According to perturbation theory for the Raman spectrum (r²SCAN, on optB86b-vdW's modes), InCl3 (C2/m, #12) (window: 120 400) has a scattering efficiency of the strongest Raman line between 120 and 400 cm⁻¹ of 445.3 10⁻⁹ per cm and steradian, a scattering efficiency of all the Raman lines between 120 and 400 cm⁻¹, longitudinal ones aside of 559.3 10⁻⁹ per cm and steradian and a share of the strongest Raman line between 120 and 400 cm⁻¹ in the area of all above 50 cm⁻¹, longitudinal ones aside of 74 %.